{"compound": "Sr2Rh2Cu3", "space_group": "C2/m", "method": "r2SCAN", "electronic DOS at the Fermi energy [per eV per atom]": 0.36}
{"compound": "Cr5 N6", "space_group": "P63/mcm, no. 193", "method": "r2SCAN", "maximum magnetic moment on an individual atom [Bohr magnetons]": 2.24, "magnetization [T]": 0.00, "energy by which FM order is favored over the best competing order [meV per magnetic atom]": -78}
{"compound": "Ba1 Ir1 Mn1 O6", "space_group": "P312, no. 149", "method": "r²SCAN+U", "abs(m_spin) on Mn (SOC) [Bohr magnetons]": 2.58, "abs(m_spin) on Ir (SOC) [Bohr magnetons]": 1.02, "abs(m_spin) on O (SOC) [Bohr magnetons]": 0.19}
{"compound": "K2NiF4-type Ca2GeO4", "space_group": "I4/mmm", "method": "SCAN", "E_onset (α = 10 μm⁻¹) [eV]": 5.250, "reflectance R at λ = 589 nm [%]": 10.46, "real part of the complex refractive index at 589 nm": 1.956, "extinction coefficient k at 589 nm": 0.000, "real part of the complex refractive index at 193 nm": 2.517, "extinction coefficient k at 193 nm": 0.408}
{"compound": "monoclinic zinc orthoborate", "method": "r2SCAN", "average volume of zinc atoms by Bader partitioning [Å3]": 10.5, "average volume of boron atoms by Bader partitioning [Å3]": 1.5, "average volume of oxygen atoms by Bader partitioning [Å3]": 14.6}
{"compound": "As1 Pt8 Zn2", "space_group": "P4/mmm, no. 123", "method": "r2SCAN", "electron occupation of the 4p subshell per arsenic atom": 3.5, "band center ε_4p − E_F of occupied As states [eV]": -5.39}
{"compound": "K1 Np3 O9", "space_group": "Pm, no. 6", "method": "r2SCAN", "electron density-of-states effective mass [mₑ]": 2.6, "N_C (300 K) [cm^-3]": 1e+20, "energy of the next same-spin conduction band above the lowest conduction band [eV]": 0.04, "separation between the spin-up and spin-down conduction band minima [eV]": 0.13, "hole effective mass [mₑ]": 4.1, "valence band DOS mass [mₑ]": 4.1}
{"compound": "sodium lutetium sulfide", "space_group": "R-3m, no. 166", "system": "vacant lutetium site (VLu)", "method": "r²SCAN with HSE06 band edges", "remark": "further charges may be stable", "E_ZPL (electron capture, initial charge -2) [eV]": 1.83, "lattice relaxation energy for electron capture by the -2 charge state [eV]": 0.59, "mean phonon energy ħω for electron capture at q = -2 [meV]": 24, "lower-bound Huang-Rhys factor for capture of an electron by the defect with charge -2": 24.0, "configuration-coordinate crossing-point barrier for electron capture by the -2 charge state [eV]": 0.66, "PL peak position for radiative electron capture by the -2 charge state [eV]": 1.24}
{"compound": "α-silicon nitride", "system": "neutral vacant silicon site (VSi), Si-rich chemical potential, lattice site 6c, frac. coords. [0.08, 0.51, 0]", "method": "r2SCAN", "unrelaxed formation energy E_f [eV]": 12.86, "net moment change [Bohr magnetons]": 2}
{"compound": "C18H14F4N2O2", "space_group": "P-1, no. 2", "method": "r²SCAN+rVV10", "hole effective mass along b [mₑ]": 5.1}
{"compound": "SeS2", "space_group": "C2", "system": "+1% uniaxial strain along [010]", "method": "BEEF-vdW", "remark": "doubtful: it relaxed to a cell whose proportions differ from the given one's by over 8%", "atomic volume [A^3/atom]": 32.3}
{"compound": "ordered Ga0.2Al0.8Sb0.2As0.8", "space_group": "Imm2, no. 44", "system": "at a pressure of 6 GPa", "method": "PBEsol", "calculated min. direct gap [eV]": 0.606}